DFT results

PBEsol+DMFT gives SnNi2Se3 (space group P-3m1) an electronic specific heat coefficient of 11.124 mJ/(mol K²).
r2SCAN+rVV10 predicts that Sr3La2Pt4Zn2 (space group P-3m1) has a formation energy relative to the convex hull of 103 meV atom⁻¹, a cohesive energy of the solid of 4.60 eV per atom, a DOS at EF of 0.46 per eV per atom, an unrenormalised electronic heat capacity coefficient of 11.9 mJ/(mol K²), a crystal density of 8.13 g/cc and a formation energy per atom including spin-orbit coupling of -0.731 eV per atom.
r2SCAN+rVV10 predicts that Li1 S6 Tl3 U2 (space group C2/m, No. 12) has a formation energy relative to the convex hull of 5 meV atom⁻¹, a cohesive energy of the solid of 4.54 eV per atom, a DOS at EF of 0.18 per eV per atom, an unrenormalised electronic heat capacity coefficient of 5.0 mJ/(mol K²), a crystal density of 6.99 g/cc and a formation energy per atom including spin-orbit coupling of -1.245 eV per atom.
r2SCAN, harmonic, at constant volume gives Hf2SnN MAX phase (space group P63/mmc, No. 194) a CV(298 K) from r2SCAN harmonic phonons of 88.8 J/(mol K).
r2SCAN, quasi-harmonic to first order, at constant pressure, with the electrons' part, if any gives zinc-blende AlP (space group F-43m) a constant-pressure heat capacity Cp at room temperature computed with the r2SCAN functional of 41.0 J/(mol K). When it is measured, the heat capacity is 42 J/(mol K) (298 K).
PBEsol+DMFT predicts that NiAuSn (space group I4/mmm) has an electronic specific heat coefficient of 6.234 mJ/(mol K²).
r2SCAN meta-GGA gives Ca2 Ga2 Zn3 (space group C2/m, No. 12) a formation energy relative to the convex hull of 70 meV atom⁻¹, a cohesive energy of the solid of 2.41 eV per atom, a DOS at EF of 0.42 per eV per atom, an unrenormalised electronic heat capacity coefficient of 6.93 mJ/(mol K²) and a crystal density of 4.94 g/cc.
PBEsol+DMFT gives the Nb1 Rh1 Sb1(110) surface (space group F-43m, No. 216) (6.5 Å film) an electronic specific heat coefficient of 6.444 mJ/(mol K²).
r2SCAN meta-GGA predicts that Mn1 P1 W1 (space group P21/m, No. 11) has a formation energy relative to the convex hull of 127 meV atom⁻¹, a cohesive energy of the solid of 5.15 eV per atom, a DOS at EF of 0.61 per eV per atom, an unrenormalised electronic heat capacity coefficient of 4.29 mJ/(mol K²), a crystal density of 11.9 g/cc and a formation energy per atom including spin-orbit coupling of -0.273 eV per atom.
PBEsol+DMFT gives Al5 Ni1 Ti1 W1 (space group P2, No. 3) (-1.5% uniaxial strain along [010]) an electronic specific heat coefficient of 13.312 mJ/(mol K²).
r2SCAN, harmonic, at constant volume predicts that ordered CaZr0.25Ti0.75GeO5 (space group P-1, No. 2) has a CV(298 K) from r2SCAN harmonic phonons of 149.6 J/(mol K).
r2SCAN meta-GGA gives FeNiPt (space group Cm) a formation energy relative to the convex hull of 65 meV atom⁻¹, a cohesive energy of the solid of 5.21 eV per atom, a DOS at EF of 0.70 per eV per atom, an unrenormalised electronic heat capacity coefficient of 4.92 mJ/(mol K²), a crystal density of 13.35 g/cc and a formation energy per atom including spin-orbit coupling of -0.203 eV per atom.